| formula | symmetry | theory | remark | magnetic moment [μB per formula unit] |
|---|---|---|---|---|
| monoclinic CGa₇ | P2/m, #10 | DFT-r2SCAN | - | 0.00 |
| monoclinic BiCaLaO₆Sr | Pc, #7 | DFT-HSE06 | - | 0.00 |
| CaMnFeHfO6 | P21 | DFT-r2SCAN | - | 0.00 |
| Sr2ScFe3O9 | P-3m1 | DFT-r2SCAN | another spin order may be lower | 11.69 |
| trigonal ClGaMgOS | P-3m1, #164 | r²SCAN+rVV10 | - | 0.00 |
| triclinic P₂S₈ | P1, #1 | DFT-r2SCAN | - | 0.00 |
| orthorhombic Al₂Co₃NiPt₄ | Amm2, #38 | DFT-r2SCAN | another spin order may be lower | 6.40 |
| monoclinic Co₄CuFePdPt₅ | Pm, #6 | DFT-HSE06 | doubtful: the cell isn't fully relaxed; another spin order may be lower | 14.61 |
| cubic Ga₃Nd | Pm-3m, #221 | DFT-r2SCAN | - | 0.00 |
| cubic FeS₂ | - | DFT-r2SCAN | - | 0.00 |
| cubic Ba₂C₆CdNi | Fm-3m, #225 | DFT-PBE | - | 0.00 |
| TiCo3 | I4/mmm | DFT-r2SCAN | - | 3.69 |